Computed values

compound; space group; theory; result
YScPdZn; P4mm; r²SCAN; "unit cell volume 80.12 Å³; number of formula units Z 1"
HfTi; C2, #5; GGA-PBEsol; "unit cell volume 230.4 Å³; number of formula units Z 6"
Ba2Sr6Pt; Fm-3m, #225; r²SCAN; unit cell volume (36 atoms) 1893 Å³
Th5SiSb3; Cm; r²SCAN+rVV10; volume of the unit cell (Z = 2) 589.1 Å³
CaTa2O6; Fm-3m, #225; r²SCAN; "volume of the unit cell (Z = 4) 486.4 Å³; volume per atom 13.51 Å³"
K3GaF6; Fm-3m, #225; GGA-PBEsol; "conventional cell volume 666.9 Å³; number of formula units Z 4; volume per atom 16.67 Å³"
cubic NaTaO3; -; GGA-PBE; "unit cell volume 61.80 Å³; number of formula units Z 1"
Sr2YSbO6; Fm-3m, #225; GGA-PBEsol; "unit cell volume 570.4 Å³; number of atoms in the cell 40"
KTaO2F; P3121; r²SCAN; unit cell volume (15 atoms) 202.1 Å³
Ni3GaC; R-3m, #166; GGA-PBEsol; "conventional cell volume (hexagonal axes) 156.1 Å³; number of atoms in the cell 15"
Ba2LuWO6; I4/mmm, #139; r²SCAN+U; "conventional cell volume 291.6 Å³; number of atoms in the cell 20"
double perovskite Ba2MgUO6; -; GGA-PBEsol; "cell volume V 580.9 Å³; number of atoms in the cell 40"
Tl4CaF6; R-3c, #167; r²SCAN; "volume of the conventional unit cell (hexagonal axes, Z = 6) 1313 Å³; volume per atom 19.89 Å³"
C16 Zr2Ni; I4/mcm, #140; optB86b-vdW; "unit-cell volume 215.5 Å³; number of formula units Z 4"
AgCuPdF6; P42nm, #102; r²SCAN+U; "unit cell volume 237.6 Å³; number of formula units Z 2"
CrHfCN; Cm; r²SCAN; "conventional cell volume 84.93 Å³; number of formula units Z 2"